Calculated properties

Sr2NiRhO6 (strontium nickel rhodium oxide) (space group Fm-3m, no. 225) | r2SCAN+U | average net Bader charge per Sr atom: 1.65 e | average net Bader charge per Ni atom: 1.44 e | average net Bader charge per Rh atom: 1.98 e | average net Bader charge per O atom: -1.12 e
PbGaO(BO3) (space group Pnma) | r²SCAN | square root of the per-axis mean-square displacement (MSD) of Pb at 298 K: 0.088 Å | square root of the per-axis mean-square displacement (MSD) of Ga at 298 K: 0.077 Å | square root of the per-axis mean-square displacement (MSD) of B at 298 K: 0.078 Å | square root of the per-axis mean-square displacement (MSD) of O at 298 K: 0.088 Å
RuMo2Te4 (ruthenium molybdenum telluride) (space group P1, no. 1) | r2SCAN+rVV10 | elastic stiffness constant C24: 3.5 GPa | elastic stiffness constant C25: 1.1 GPa | elastic stiffness constant C26: -9.2 GPa | elastic stiffness constant C34: -6.4 GPa | elastic stiffness constant C35: -1.4 GPa | elastic stiffness constant C36: 1.7 GPa
MgCdTe2 (magnesium cadmium telluride) (space group Pmc21, no. 26), Li substituting for Mg | r2SCAN+rVV10 with HSE06 band edges | (0/1-) thermodynamic transition level above the valence band edge: 0.24 eV | (0/1-) thermodynamic transition level below the conduction band edge: 2.17 eV
CaAu2Si2 (calcium gold silicide) (space group I4/mmm, no. 139), same cell size and shape as CaAu2Ge2 | r²SCAN | calculated VBM–CBM gap: 0.00 eV
Sc5GeBi2 (space group Pnma, no. 62) | r²SCAN | electric field gradient (EFG) Vzz at germanium nuclei: 4.24 ×10²¹ V/m² | Ge quadrupolar asymmetry parameter ηQ: 0.12 | unsigned quadrupole coupling constant (QCC) of Ge: 20.1 MHz | highest zero-field quadrupole resonance frequency of the Ge nuclei: 3.34 MHz | electric field gradient (EFG) Vzz at bismuth nuclei: -11.0 ×10²¹ V/m² | Bi quadrupolar asymmetry parameter ηQ: 0.91
YHf2Zn9 intermetallic (space group R-3m, no. 166) | r²SCAN | Hf spin moment magnitude (with SOC): 0.42 μB | total spin magnetization with SOC: 1.67 μB per formula unit
Ti2AgAl (space group P4/mmm) | r²SCAN | absorptive part of the interband relative permittivity at 3 eV: 12 | absorptive part of the interband relative permittivity at 5 eV: 7.8
K3ZnF5 (potassium zinc fluoride) (space group I4/mcm, no. 140) | r²SCAN | hole effective mass mh* in the (001) plane: 4.8 mₑ
Mg2NiN2 (magnesium nickel nitride) (space group C2/m, no. 12), biaxially strained by +1.5% in the (001) plane | MS-B86bl | calculated VBM–CBM gap: 0.00 eV
wurtzite cadmium(II) sulfide, +2% [0001] uniaxial strain, lateral dimensions fixed | Stillinger-Weber (force field) | elastic strain energy: 3.731 meV/atom | uniaxial stress (+ tensile, − compressive): 2.361 GPa
ZnTeO4 (space group Pbcn) | r²SCAN | formation energy relative to the convex hull: 0.0 meV/atom | crystal binding energy relative to isolated atoms: 3.77 eV/atom | mass per unit volume: 6.34 g cm⁻³ | ΔHf (incl. SOC): -1.243 eV/atom
Nb3Ge (niobium-germanium) (space group P42/n, no. 86) | Meep, on r2SCAN | contrast for dense lines and spaces on the mask: 93.0 % | reticle-induced offset in best focus between two pitches: 8.0 nm
Rb3NaAuICl2 (space group Pm) | PBEsol | total (electronic + ionic) dielectric constant: 8.2
Au3InSn (space group Pmmn) | r²SCAN | per-atom electron population of the occupied Sn(5s) states: 1.7 | DOS-weighted average of E − EF over occupied Sn 5s states: -7.06 eV | per-atom electron population of the occupied Sn(5p) states: 2.6 | DOS-weighted average of E − EF over occupied Sn 5p states: -3.59 eV
ZrMnZn4 intermetallic (space group F-43m, no. 216), neutral vacancy on the Mn sublattice, 24-atom host supercell, chemical potentials taken from the elemental phases | r²SCAN | ΔEf: 1.51 eV